| crystal | space group | method | total m_s (with SOC) [μB per formula unit] |
|---|---|---|---|
| Sc6HfZr3 | P21/m | r²SCAN | 1.89 |
| Pd14AuSb | Amm2, no. 38 | r²SCAN | 2.08 |